r²SCAN + SOC predicts that CB electrons in orthorhombic Zn7P10 (Fdd2) has a thermopower at 300 K for a doping level of 1e+18 cm⁻³ of -483 μV K⁻¹, a thermopower at 300 K for a doping level of 1e+19 cm⁻³ of -290 μV K⁻¹ and a thermopower at 300 K for a doping level of 1e+20 cm⁻³ of -131 μV K⁻¹. DFT (r2SCAN) gives tetragonal Sr2AuGe (P4/mmm) a free-carrier plasma energy without interband screening of 4.00 eV, a lowest of the three principal unscreened plasma energies of 3.08 eV, a position of the lowest plasmon resonance of 2.38 eV, an extent of the optically clear region above the plasmon energy of 0.00 eV, a −ε1/ε2 at 633 nm of 0.76 and a percentage of solar radiation absorbed by an opaque slab of 40 %. r²SCAN and r²SCAN+rVV10 predicts that triclinic InPSe3S (P1) (remark: signs depend on the cell's orientation) has an ionic Pockels coefficient r52 of 2.15 pm/V, an ionic Pockels coefficient r41 of 1.87 pm/V, an ionic Pockels coefficient r51 of -1.40 pm/V, an ionic Pockels coefficient r63 of 0.93 pm/V, an ionic Pockels coefficient r13 of -0.85 pm/V and an ionic Pockels coefficient r23 of 0.93 pm/V. optPBE-vdW predicts that a neutral Ti vacancy (site 2 of 2) in Ti5TaIr2 (P-4m2) (32-atom cell, from the pure elements) (remark: doubtful: it includes the strain energy of another functional's geometry) has a formation energy E_f of 2.34 eV.